{"formula": "Ta2NbMoP4", "sg": "P3m1", "xc": "PET-MAD-S 1.6 (machine-learned potential)", "lowest optical phonon at the zone centre (negative if imaginary) [cm⁻¹]": 97.92}
{"formula": "NaAgPb2Cl6", "sg": "R3", "xc": "r2SCAN+rVV10", "electron mass (in the ab plane) [m_e]": 1.6, "electron mass (along c) [m_e]": 2.6}
{"formula": "Cu3P11", "sg": "Cm", "xc": "DFT (r2SCAN)", "elastic constant (C11) [GPa]": 125, "elastic constant (C12) [GPa]": 36.6, "elastic constant (C13) [GPa]": 47.3, "elastic constant (C22) [GPa]": 169, "elastic constant (C23) [GPa]": 24.2, "elastic constant (C33) [GPa]": 153}
{"formula": "thallium arsenic selenide", "sg": "R3m", "xc": "r2SCAN+rVV10, corrected for spin-orbit coupling", "computed band gap [eV]": 0.66, "observed": "band gap 1.3 eV"}
{"formula": "Li2Mn5F12", "sg": "C2/m", "xc": "r2SCAN+U", "formation energy [eV/atom]": -2.97}
{"formula": "WAl8", "sg": "I4/mmm", "case": "-1% biaxial strain in the (001) plane", "xc": "DFT-LDA", "density of states within about 0.2 eV of the Fermi level [states/eV per atom]": 0.488, "energy relative to the unstrained cell [meV/atom]": 1.775, "mean in-plane stress, positive in tension [GPa]": -1.877}
{"formula": "La2Ir3NiP4", "sg": "P-4m2", "case": "neutral P vacancy defect (site 1 of 3), supercell size: 40 atoms, reference: pure elements", "xc": "PET-OMat-S (machine-learned potential)", "formation energy [eV]": 2.14}
{"formula": "Y4NpS5", "sg": "I4/mmm", "xc": "DFT (r2SCAN)", "nearest neighbours (Y–S) [Å]": 2.73, "nearest neighbours (Np–S) [Å]": 2.78}
{"formula": "molybdenum mononitride", "sg": "P6_3/mmc", "case": "dilute substitutional vanadium on the Mo site", "xc": "DFT (r2SCAN)", "heat of solution at saturation [eV]": -0.35, "change of volume [Å³ per solute atom]": -3.2}
{"formula": "C3H5N9", "sg": "P-1", "case": "biaxially strained by +2% in the (001) plane", "xc": "DFT-LDA", "computed smallest direct gap [eV]": 3.402}
{"formula": "Ta4CoP", "sg": "P4/mcc", "xc": "DFT (r2SCAN)", "percent change of axes for 1 percent of volume (a)": 0.33, "percent change of axes for 1 percent of volume (c)": 0.35}
{"formula": "defect chalcopyrite cadmium indium telluride", "case": "mobile holes (h⁺)", "xc": "HSE06 + spin-orbit coupling", "highest power factor over relaxation time (300 K) [×10¹⁰ W/(m K² s)]": 5.8, "highest power factor over relaxation time (600 K) [×10¹⁰ W/(m K² s)]": 18, "highest power factor over relaxation time (900 K) [×10¹⁰ W/(m K² s)]": 33}
{"formula": "Y5GeBi4", "sg": "I4/m", "xc": "r2SCAN+rVV10", "states at the Fermi level per eV per atom of its element (Y 4d)": 0.19, "states at the Fermi level per eV per atom of its element (Ge 4s)": 0.002, "states at the Fermi level per eV per atom of its element (Ge 4p)": 0.49, "states at the Fermi level per eV per atom of its element (Bi 6s)": 0.002, "states at the Fermi level per eV per atom of its element (Bi 6p)": 0.28}
{"formula": "HfPtNiZn", "sg": "F-43m", "xc": "PET-OMat-S (machine-learned potential)", "lowest optical phonon at the zone centre (negative if imaginary) [cm⁻¹]": 94.96}
{"formula": "RbNaCN2", "sg": "P2/c", "xc": "DFT (r2SCAN)", "hole mass (at 8° from the normal to the bc plane) [m_e]": 2.0, "hole mass (along b) [m_e]": 2.4, "hole mass (at 8° from c) [m_e]": 11}
{"formula": "HfNbMoZn", "sg": "P4mm", "xc": "DFT (r2SCAN)", "remark": "metallic, and in good metals electrons carry most of the heat", "bulk over shear modulus": 3.19, "longitudinal sound speed [km/s]": 4.59, "transverse sound speed [km/s]": 2.16, "mean sound speed [km/s]": 2.43, "Debye temperature [K]": 280, "minimum lattice thermal conductivity [W/(m K)]": 0.74}
{"formula": "Y4Mg3Mn2", "sg": "P2/m", "xc": "DFT (r2SCAN)", "field gradient Vzz (Mn) [×10²¹ V/m²]": 3.27, "field gradient's asymmetry (Mn)": 0.81, "quadrupole coupling size (Mn) [MHz]": 26.1, "highest NQR line (Mn) [MHz]": 7.13}
{"formula": "Zn2ScIn3O8", "sg": "R-3m", "xc": "hybrid DFT (HSE06)", "lowest optical phonon at the zone centre (negative if imaginary) [cm⁻¹]": 81.22}
{"formula": "Ba2PdAu", "sg": "P4/mmm", "xc": "DFT (r2SCAN)", "absorption of a small sphere in water (400 to 700 nm) [μm²/μm³]": 20, "absorption of a small sphere in water (700 to 1350 nm) [μm²/μm³]": 11}
{"formula": "Ag3Ni2F7", "sg": "I4/mmm", "xc": "r2SCAN+U", "computed band gap [eV]": 1.88}
{"formula": "Y2IrTe", "sg": "R3m", "xc": "r2SCAN+rVV10", "computed band gap with spin-orbit coupling [eV]": 0.00}
{"formula": "(0 0 1)-oriented Sr2PtHfO6 surface", "sg": "P2_1/c", "case": "terminated by 2 O over PtHf, from the bulk band edges", "xc": "hybrid DFT (HSE06)", "surface ionization energy [eV]": 6.03}
{"formula": "Na2Ag2CuCl6", "sg": "C2/m", "xc": "DFT (r2SCAN)", "nearest neighbours (Cu–Cl) [Å]": 2.26, "nearest neighbours (Ag–Cl) [Å]": 2.63, "nearest neighbours (Na–Cl) [Å]": 2.76}
{"formula": "Pt2GeO6", "sg": "C2/m", "xc": "r2SCAN + spin-orbit coupling", "valence spin splitting [meV]": 0.00, "valence spin splitting coefficient α [eV Å]": 0.00, "conduction spin splitting [meV]": 0.00, "conduction spin splitting coefficient α [eV Å]": 0.00}
{"formula": "rock-salt SrO", "sg": "Fm-3m", "case": "-0.8% uniaxial strain along [111]", "xc": "LDA (VWN)", "computed band gap [eV]": 3.15, "observed": "unstrained SrO (Fm-3m): band gap 5.7 eV"}
{"formula": "Ca4RhAu", "sg": "C2/c", "xc": "DFT (r2SCAN)", "ratio of the second-greatest to the greatest of the three principal plasma energies": 0.82, "share of sunlight that a flat surface absorbs [%]": 39, "transmittance of daylight through a film 10 nm thick [%]": 42, "plasmonic quality −ε1/ε2 at 633 nm": 0.64, "reflectance at 633 nm [%]": 60, "contrast of the reflectance between polarisations at 633 nm [points]": 9}
{"formula": "K2NaNpF6", "sg": "P21/c", "xc": "DFT (r2SCAN)", "formation energy [eV/atom]": -3.39}
{"formula": "ZnWO3F2", "sg": "Cmcm", "case": "substitutional Tm on the Zn site", "xc": "r2SCAN with HSE06 band edges", "remark": "further charges may be stable", "zero phonon line (hole capture at charge 0) [eV]": 4.39, "relaxation energy (hole capture at charge 0) [eV]": 0.90, "mean phonon energy (hole capture at charge 0) [meV]": 99, "lower bound on the Huang Rhys factor (hole capture at charge 0)": 9.1, "classical barrier to nonradiative capture (hole capture at charge 0) [eV]": 3.39, "emission peak if radiative (hole capture at charge 0) [eV]": 3.49}
{"formula": "Ba4Se", "sg": "Pm-3m", "xc": "r2SCAN+rVV10", "electrons per atom (filled shells, Ba 5p)": 6.0, "band centre from the Fermi level (filled shells, Ba 5p) [eV]": -14.64, "electrons per atom (filled shells, Se 4p)": 5.5, "band centre from the Fermi level (filled shells, Se 4p) [eV]": -3.55}
{"formula": "a-Al0.61Ti0.39O1.695", "xc": "r2SCAN+rVV10", "remark": "a learned potential made the glass", "density [g/cm³]": 3.566, "Young's modulus [GPa]": 153.743, "mean coordination of the cations": 5.065, "mean bond length [Å]": 1.876, "formation energy [eV/atom]": -3.253}
{"formula": "C4H2N10O7", "sg": "Pc", "case": "at 3 GPa", "xc": "rVV10", "remark": "doubtful", "electron effective mass [m_e]": 4.57}
{"formula": "C10H10Cd2N4O10", "sg": "P2_1/c", "xc": "r2SCAN+rVV10", "energy above hull [meV/atom]": 128, "cohesive energy [eV/atom]": 4.90, "density [g/cm³]": 2.70}